{"formula": "Ca2RhSi2", "sg": "C2/m", "xc": "r2SCAN", "reflectivity at 450 nm [%]": 43, "reflectivity at 550 nm [%]": 45, "reflectivity at 633 nm [%]": 45, "reflectivity at 650 nm [%]": 45}
{"formula": "SrTaRh2", "sg": "P4/mmm", "xc": "r2SCAN", "resistivity–mean free path product along the worst axis [×10⁻¹⁶ Ω m²]": 19.3}
{"formula": "VTi5C6", "sg": "C2/m, monoclinic", "xc": "r2SCAN", "⟨V_Bader⟩(Ti) [Å³]": 7.7, "⟨V_Bader⟩(V) [Å³]": 7.8, "⟨V_Bader⟩(C) [Å³]": 12.1}
{"formula": "Sn2Ag9Sr", "sg": "R-3m, rhombohedral", "xc": "r2SCAN", "smallest silver–silver separation d_min [Å]": 2.76, "nearest-neighbour Ag–Sn distance [Å]": 3.22, "nearest-neighbour Sr–Ag distance [Å]": 3.25}
{"formula": "Ba2PdSn3", "sg": "P6/mmm", "xc": "r2SCAN", "rigidity modulus [GPa]": 25, "tensile modulus [GPa]": 64}
{"formula": "Y2O3(110)/CdZnTe2(112) [zincblende (110)] interface", "xc": "r²SCAN+rVV10 with HSE06 band edges", "hole barrier from Y2O3 into CdZnTe2 [eV]": -2.34, "electron barrier from CdZnTe2 into Y2O3 [eV]": 1.81}
{"formula": "a-As47Ge13Se40", "xc": "r²SCAN+rVV10", "remark": "a learned potential made the glass", "harmonic phonon specific heat at 500 K [J g⁻¹ K⁻¹]": 0.321, "harmonic phonon specific heat at 600 K [J g⁻¹ K⁻¹]": 0.323}
{"formula": "GaTeSiAs", "case": "2D sheet, double layer, interlayer rotation 180°, Te at the Si top site", "xc": "SevenNet-0+D3(BJ) (machine-learned potential)", "adhesion energy between the two layers [J/m2]": 0.321}
{"formula": "CoMgAg2F6", "sg": "P2_1/c, monoclinic", "xc": "HSE06", "theoretical min. direct gap [eV]": 3.26}
{"formula": "FrLuMo2O8", "sg": "P-3m1", "xc": "r²SCAN+U", "rms vibrational amplitude of francium along a single axis at T = 298 K [Å]": 0.167, "rms vibrational amplitude of lutetium along a single axis at T = 298 K [Å]": 0.109, "rms vibrational amplitude of molybdenum along a single axis at T = 298 K [Å]": 0.107, "rms vibrational amplitude of oxygen along a single axis at T = 298 K [Å]": 0.174}
{"formula": "Nd4S3Br6", "sg": "C2/c, monoclinic", "xc": "r²SCAN+rVV10", "remark": "4f levels left out", "pressure coefficient of the band gap dE_g/dP [meV/GPa]": -34.0, "theoretical change in band gap per unit volumetric strain [eV]": 1.74, "theoretical volume deformation potential of the minimum direct band gap [eV]": 1.73, "bulk modulus B [GPa]": 51.2}
{"formula": "ScCuIn2", "sg": "I4/mmm", "xc": "r2SCAN", "width of the photon-energy range with hyperbolic dispersion [eV]": 0.00, "average imaginary part of the interband relative permittivity (800–2500 nm)": 40}
{"formula": "VO(PO4)", "sg": "P4/n", "xc": "G0W0 from r²SCAN", "theoretical lowest direct G₀W₀ quasiparticle gap including SOC [eV]": 4.10, "smallest vertical gap minus band gap by single-shot GW including spin-orbit effects [eV]": 0.08}
{"formula": "SrCaNCl", "sg": "R3m", "xc": "r2SCAN", "minimum optical phonon frequency ω_min at the Γ point (imaginary modes negative) [cm^-1]": 117.9, "lattice thermal conductivity at 300 K, averaged over x, y and z [W m-1 K-1]": 4.642, "lattice thermal conductivity perpendicular to the c axis at 300 K [W m-1 K-1]": 5.704, "κ_L along the c axis at 300 K [W m-1 K-1]": 2.517, "mean κ_lat of the monoisotopic crystal at T = 300 K [W m-1 K-1]": 4.746}
{"formula": "KBiHgF6", "sg": "P-31c", "xc": "HSE06", "theoretical band gap [eV]": 4.99}
{"formula": "BaSbO2Cl", "sg": "Cmcm, orthorhombic", "case": "F_O, at the allowed chemical potentials that minimize its formation energy", "xc": "r²SCAN with HSE06 band edges", "remark": "further charges may be stable", "formation energy ΔE_f with the Fermi level at the center of the bandgap [eV]": 1.16}
{"formula": "Ni2IrGe", "sg": "P4/mmm", "xc": "r2SCAN", "reflectivity at 450 nm [%]": 60, "reflectivity at 550 nm [%]": 61, "reflectivity at 633 nm [%]": 64, "reflectivity at 650 nm [%]": 63}
{"formula": "amorphous 66SiO2-34ZnO (mol%)", "xc": "r²SCAN+rVV10", "remark": "a learned potential made the glass; this method failed its lab check; its conductivities tend to be low", "AF thermal conductivity at 300 K [W m-1 K-1]": 0.724, "coefficient of thermal diffusivity at 300 K [mm²/s]": 0.381}
{"formula": "CsNaCdTe2", "sg": "I-4m2", "xc": "HSE06", "theoretical E_g^dir [eV]": 1.984}
{"formula": "Ba4SbAs2", "sg": "I-42d, tetragonal", "xc": "HSE06", "theoretical band gap [eV]": 0.00}
{"formula": "In3Pd4Co", "sg": "P2/m, monoclinic", "case": "+0.8% equibiaxial strain in (001)", "xc": "HSE06", "density of states N(E) averaged over approximately E_F ± 0.4 eV [states/eV per atom]": 0.267, "maximum spin magnetic moment on a single atom [μ_B]": 1.988}
{"formula": "Pa3LiCs3Se8", "sg": "R-3m, rhombohedral", "xc": "r²SCAN+rVV10", "average net Bader charge per Cs atom [e]": 0.80, "average net Bader charge per Li atom [e]": 0.91, "average net Bader charge per Pa atom [e]": 2.11, "average net Bader charge per Se atom [e]": -1.20}
{"formula": "BaCuAgSn2", "sg": "I-4m2", "xc": "r2SCAN", "nearest-neighbour Ag–Sn distance [Å]": 2.73, "nearest-neighbour Cu–Sn distance [Å]": 2.73, "nearest-neighbour Ba–Sn distance [Å]": 3.68}
{"formula": "WTa2HfO10", "sg": "P4mm, tetragonal", "case": "sheared by +5.4% between the [110] and [001] axes", "xc": "PBEsol", "minimum optical phonon frequency ω_min at the Γ point (imaginary modes negative) [cm^-1]": 26.54}